Computed values

La$_2$BaS$_4$ (space group Cmcm) by r2SCAN+rVV10 => shear modulus 24.8 GPa, Young's modulus 65.2 GPa, Poisson ratio 0.31, density 4.43 g/cm³, hydrostatic bulk modulus 58.2 GPa, universal anisotropy index 0.50 [measured: La2BaS4 (Th3P4 type, I-43d): density 5.09 g/cm³ (X-ray density)]
ScPd9Zn2 (space group P4/mmm) by r2SCAN => shear modulus 43.6 GPa, Young's modulus 120 GPa, Poisson ratio 0.38, density 10.5 g/cm³, hydrostatic bulk modulus 165 GPa, universal anisotropy index 2.2
In$_5$Cd$_2$LiAs$_4$Te$_4$ (space group P$\bar{4}$2$_1$m) by r2SCAN => shear modulus 18 GPa, Young's modulus 48 GPa
La$_3$Ba$_2$Si$_7$ (space group P$\bar{6}$2m) by r2SCAN => shear modulus 32.0 GPa, Young's modulus 81.2 GPa, Poisson ratio 0.27, density 4.72 g/cm³, hydrostatic bulk modulus 57.6 GPa, universal anisotropy index 0.23
anatase (titania) by r2SCAN+U => shear modulus 62 GPa, Young's modulus 170 GPa [measured: TiO2 (rutile, P42/mnm): shear modulus 111.5 GPa (polycrystal, 298 K); TiO2 (tetragonal): Young's modulus 283 GPa]
PtIrW (space group Imm2) by r2SCAN => shear modulus 170 GPa, Young's modulus 436 GPa, Poisson ratio 0.28, density 21.2 g/cm³, hydrostatic bulk modulus 331 GPa, universal anisotropy index 0.64
Ta$_2$KSe$_4$ (space group Pm) by PBEsol => shear modulus 22 GPa, Young's modulus 54 GPa
ErMoO4Br (space group P-1) by r2SCAN => shear modulus 27.2 GPa, Young's modulus 70.4 GPa, Poisson ratio 0.29, density 5.55 g/cm³, hydrostatic bulk modulus 56.3 GPa, universal anisotropy index 1.4